Computed values

Zn3Zr2TiN6 in P31m / r²SCAN+D3(BJ)-ATM / unit-cell volume (Z = 1): 140.1 Å³
CuAl2-type Ta2Ni in I4/mcm / r²SCAN+SOC / unit cell volume: 185.2 Å³ / number of atoms in the cell: 12